Simulation summary

## MnCr₂GeTe₆ (space group R3, No. 146)
r2SCAN+rVV10 results
energy above the convex hull: 92 meV/atom
crystal binding energy relative to isolated atoms: 3.30 eV atom⁻¹
DOS at E_F: 0.29 per eV per atom
unenhanced Sommerfeld coefficient γ: 6.9 mJ/(mol K²)
mass per unit volume: 6.31 g/cm3
heat of formation with spin-orbit effects included: -0.290 eV atom⁻¹

## Li₄CoTeO₆ (space group C2, No. 5)
r2SCAN+U, quasi-harmonic to first order, at constant pressure, with the electrons' part, if any results
heat capacity at constant pressure at 300 K (r2SCAN+U): 234 J/(mol K)

## CdSnSbP (space group I2₁2₁2₁, No. 24)
r2SCAN+rVV10 results
phonon entropy S_ph(50 K): 28.8 J/(mol K)
phonon entropy S_ph(100 K): 65.2 J/(mol K)
phonon entropy S_ph(200 K): 119.6 J/(mol K)
phonon entropy S_ph(298 K): 156.0 J/(mol K)
phonon entropy S_ph(600 K): 223.6 J/(mol K)
phonon entropy S_ph(1000 K): 274.4 J/(mol K)

## Zr₄Ag₃Au (space group P4mm, No. 99)
r2SCAN meta-GGA results
energy above the convex hull: 0.0 meV/atom
crystal binding energy relative to isolated atoms: 4.60 eV atom⁻¹
DOS at E_F: 0.55 per eV per atom
unenhanced Sommerfeld coefficient γ: 10.32 mJ/(mol K²)
mass per unit volume: 9.21 g/cm3
heat of formation with spin-orbit effects included: -0.257 eV atom⁻¹

## Ni5Pb (space group Cmmm), on the lattice of Ni5Ge
PBEsol+DMFT results
γ: 22.338 mJ/(mol K²)

## BaMg₂O₃ (space group Immm, No. 71)
PET-OMAD-S (machine-learned potential) results
frequency of the lowest Γ-point optical mode (negative values denote imaginary frequencies): 102.1 cm-1
isotropically averaged linear thermal expansion coefficient (TEC) at 300 K: 12.26 10⁻⁶/K
average Grüneisen parameter at 300 K: 1.614
C_p at 300 K: 123.48 J/(mol K)
standard entropy at 298.15 K: 126.42 J/(mol K)

## NiRuSi (space group Pnma)
r2SCAN meta-GGA results
energy above the convex hull: 0.0 meV/atom
crystal binding energy relative to isolated atoms: 5.73 eV atom⁻¹
DOS at E_F: 0.66 per eV per atom
unenhanced Sommerfeld coefficient γ: 4.65 mJ/(mol K²)
mass per unit volume: 8.79 g/cm3

## amorphous In41Sn23Ga19W17 oxide
r2SCAN+rVV10 results
remark: a learned potential made the glass
phonon entropy at 300 K: 2.51 k_B per atom
zero-point vibrational energy (ZPVE): 67.8 meV/atom

## La₂AgSb₄ (space group P4̄m2, No. 115)
r2SCAN+rVV10 results
energy above the convex hull: 71 meV/atom
crystal binding energy relative to isolated atoms: 4.13 eV atom⁻¹
DOS at E_F: 0.45 per eV per atom
unenhanced Sommerfeld coefficient γ: 7.42 mJ/(mol K²)
mass per unit volume: 7.16 g/cm3
heat of formation with spin-orbit effects included: -0.875 eV atom⁻¹

## AlB2-type NbB₂
PBEsol+DMFT results
γ: 2.634 mJ/(mol K²)
measured: Sommerfeld coefficient = 2.331 mJ/(mol K²)

## NiSn₃ (space group P6₃/m, No. 176), (0001) surface plane, 4.0 Å film
PBEsol+DMFT results
γ: 14.072 mJ/(mol K²)

## HoCr₂Al₂₀ (space group Fd3̄m, No. 227)
r2SCAN meta-GGA results
energy above the convex hull: 9 meV/atom
DOS at E_F: 0.42 per eV per atom
unenhanced Sommerfeld coefficient γ: 23.0 mJ/(mol K²)
mass per unit volume: 3.65 g/cm3
net magnetic moment excluding 4f moments: 3.16 μB per formula unit